DFT results

DFT (r2SCAN) run on MnAl12 (space group Im-3), Al and Mn on each other's sites, charge: 0 finished: total energy change on exchanging the positions of two nearby atoms = 1.79 eV
DFT (r2SCAN) run on Be2Ge2As3P (space group C2, no. 5), Be/Ge site exchange, charge: 0 finished: total energy change on exchanging the positions of two nearby atoms = 0.87 eV
DFT (r2SCAN) run on Tb4N2Se3 (space group C2/m), N and Se on each other's sites, charge: 0 finished: total energy change on exchanging the positions of two nearby atoms = 2.19 eV
DFT (r2SCAN) run on layered perovskite Sr2RuO4 (space group I4/mmm), Ru and Sr on each other's sites, charge: 0 (remark: ends as another defect, in which an exchanged atom lies far from the site that it was given) finished: total energy change on exchanging the positions of two nearby atoms = 5.47 eV
DFT (r2SCAN) run on LaCoGe2 (space group Cmcm, no. 63), Co/Ge site exchange, charge: 0 finished: total energy change on exchanging the positions of two nearby atoms = 0.84 eV
DFT (r2SCAN) run on HfCuGe (space group I4/mmm, no. 139), Cu/Ge site exchange, charge: 0 finished: total energy change on exchanging the positions of two nearby atoms = 1.77 eV
DFT (r2SCAN) run on InGaN2 (space group I-42d), Ga and In on each other's sites, charge: 0 finished: total energy change on exchanging the positions of two nearby atoms = 0.30 eV
DFT (r2SCAN) run on FeB-type HfSi, Hf/Si site exchange, charge: 0 finished: total energy change on exchanging the positions of two nearby atoms = 5.69 eV
r2SCAN+rVV10 run on In4Sb3As (space group P-43m), As and Sb on each other's sites, charge: 0 finished: total energy change on exchanging the positions of two nearby atoms = -0.12 eV
DFT (r2SCAN) run on SrCa2Pd2Pt7 (space group R-3m), Pd and Pt on each other's sites, charge: 0 finished: total energy change on exchanging the positions of two nearby atoms = 0.36 eV
DFT (r2SCAN) run on A15 Mo3Al, Al/Mo site exchange, charge: 0 finished: total energy change on exchanging the positions of two nearby atoms = 2.48 eV